Calculated properties

1. ScInWO6 (P-31c): PBEsol (remark: doubtful) directional harmonic mean hole mass ⟨1/mh*⟩⁻¹ 1.998 m₀
2. Mn3Ni (P4/mmm): r2SCAN reflectivity at 450 nm 43 %, reflectivity at 550 nm 42 %, reflectivity at 633 nm 41 %, reflectivity at 650 nm 42 %
3. Cu5Ge (R32), (0001) surface plane: r²SCAN+rVV10 surface energy γ 1.52 J/m²
4. Cu3AuZn4 (P4/mmm): r2SCAN V/N 13.3 Å³ per atom
5. C4H8N3O3P (P21): r²SCAN+rVV10 DOS effective mass md* of the conduction band 2.4 m₀, effective density of states at the conduction band edge at 300 K 9.2e+19 cm^-3, energy separation to the next conduction band 0.00 eV, hole mass 4.0 m₀, hole density-of-states effective mass 4.4 m₀, effective density of states at the valence band edge at 300 K 2.3e+20 cm^-3
6. Ti3NiBi (P21/m): r2SCAN V/N 18.0 Å³ per atom
7. Ru3O8 (R3): r2SCAN (remark: the magnetic order is undecided) maximum atomic magnetic moment μ_max 0.65 μ_B, μ0M 0.00 T, magnitude of the spin polarization at the Fermi level 0.00 %, lowest energy among non-FM spin configurations, referenced to FM -37 meV per magnetic atom
8. C8H14O12Sr2 (P21/c): r²SCAN+rVV10 centroid of the Sr-projected phonon DOS 137 cm-1, centroid of the H-projected phonon DOS 1686 cm-1, centroid of the C-projected phonon DOS 922 cm-1, centroid of the O-projected phonon DOS 448 cm-1
9. Hf3Ni2AuZn3 (P-62m): r2SCAN volume-normalised absorption cross-section of a small spherical particle in water over 400–700 nm 12 μm²/μm³, volume-normalised absorption cross-section of a small spherical particle in water over 700–1350 nm 5.9 μm²/μm³
10. CsVH2Cl8 (C2/m): r²SCAN+rVV10 ⟨V_Bader⟩(Cs) 37.1 Å3, ⟨V_Bader⟩(V) 7.7 Å3, ⟨V_Bader⟩(H) 3.4 Å3, ⟨V_Bader⟩(Cl) 30.1 Å3
11. Ge32As10Te58 glass: a learned potential density (d) 5.243 g/cm3, atomic number density 30.145 atoms/nm³, mean coordination number 2.828
12. Y3AgAl3Ge2 (P-62m): r2SCAN minimum Ag–Al interatomic distance 2.71 Å, minimum Al–Ge interatomic distance 2.75 Å, minimum Y–Ag interatomic distance 2.92 Å
13. Cs3RbOCl2 (Immm): AM05 E_form -1.76 eV/atom
14. strontium tungstate (P4/nbm): r2SCAN elastic modulus c11 108 GPa, elastic modulus c12 29.9 GPa, elastic modulus c13 63.8 GPa, elastic modulus c33 138 GPa, elastic modulus c44 53.7 GPa, elastic modulus c66 22.7 GPa
15. C12H8INO2 (Fdd2): r²SCAN+rVV10 ⟨V_Bader⟩(C) 10.7 Å3, ⟨V_Bader⟩(H) 5.9 Å3, ⟨V_Bader⟩(O) 16.0 Å3, ⟨V_Bader⟩(N) 7.1 Å3, ⟨V_Bader⟩(I) 43.9 Å3
16. NaHg2O2I (P6222), holes: HSE06 + spin-orbit coupling maximum PF/τ at 300 K 17 ×10¹⁰ W/(m K² s), maximum PF/τ at 600 K 28 ×10¹⁰ W/(m K² s), maximum PF/τ at 900 K 39 ×10¹⁰ W/(m K² s)
17. SrAu3Ge (C2/m): HSE06 density of states within about 0.4 eV of the Fermi energy 0.337 states/eV per atom
18. BiMn2SbO6 (Pnma): r²SCAN+U E_form -1.64 eV/atom
19. Y3Pt (Cmcm): r2SCAN ⟨V_Bader⟩(Y) 24.2 Å3, ⟨V_Bader⟩(Pt) 39.2 Å3
20. PdPtAl3 (P3m1): r2SCAN intraband plasma frequency 5.58 eV, rms electron group velocity at EF 10.5 ×10⁵ m/s, product of resistivity and mean free path 16.8 ×10⁻¹⁶ Ω m², lowest Drude plasma frequency 4.47 eV, max. plasma freq. 6.06 eV, product of resistivity and electron mean free path along the most favourable axis 14.2 ×10⁻¹⁶ Ω m²
21. La2Mn2Si2N (C2/m): r2SCAN log-log slope of magnetic moment versus volume 0.71, B 84.9 GPa
22. Ti2WRh3 (P4/mmm): PBEsol V/N 14.4 Å³ per atom
23. PbBiVO5 (P-1): r2SCAN optical dielectric constant 4.84, ε0 − ε∞ 18.8, refractive index n 2.20, n_max − n_min 0.125, electronic zero-frequency reflectivity R(0) 0.141, electronic polarizability volume 17.3 Å³ per formula unit
24. MgAl4Te7 (P1): HSEsol calculated bandgap energy 2.34 eV
25. GdMnFeGe2 (I-4m2): r2SCAN magnetization M 0.00 μB/atom
26. CsTl2LaCl6 (R3): r²SCAN shifted to the HSE06 gap + spin-orbit coupling photon energy hν at the 1 per micron onset of direct absorption 5.23 eV, calculated excess of the optical onset over the energy gap 0.31 eV, photon energy hν at the 10 per micron onset of direct absorption 5.28 eV, linear absorption coefficient (direct transitions, 589 nm) 0.00 per μm, ideal PCE at 0.5 μm absorber thickness (direct transitions only) 0.0 %
27. Lu2Ti4O11 (C2/c), point defect Ti_Lu: HSE06 donor level (+/0) above Ev 3.57 eV, donor level (+/0) below Ec 1.24 eV, acceptor level (0/-) above Ev 4.12 eV, acceptor level (0/-) below Ec 0.69 eV
28. Ba2AuZn3In4 (P-4m2): r2SCAN main component Vzz of the EFG tensor at Ba 2.03 ×10²¹ V/m², asymmetry parameter η of the Ba EFG tensor 0.50, size of the Ba NMR quadrupolar coupling CQ 11.6 MHz, highest-frequency Ba NQR line 6.02 MHz
29. GdBiO3 (Pnma): r2SCAN (remark: the magnetic order is undecided) magnetization M 0.00 μB/atom
30. BiIn3S4 (Cc): r²SCAN+rVV10 n(In 5p) per atom summed over filled states 1.5, n(S 3p) per atom summed over filled states 4.6, occupied S 3p band centre relative to the VBM -2.71 eV
31. SnVO4 (I41md): r²SCAN+U phonon cutoff frequency 800 cm-1, mean vibrational frequency 387 cm-1, Debye temperature from the first moment of the phonon density of states 743 K, maximum phonon gap 8 cm-1, vibrational zero-point energy 72.1 meV/atom, mass-specific isochoric heat capacity at 298 K 0.473 J/g·K
32. LaNiAs (P-6m2): r2SCAN La 5d PDOS at EF (states/eV/La atom) 0.46, La 4f PDOS at EF (states/eV/La atom) 0.042, Ni 3d PDOS at EF (states/eV/Ni atom) 0.22, As 4s PDOS at EF (states/eV/As atom) 0.005, As 4p PDOS at EF (states/eV/As atom) 0.13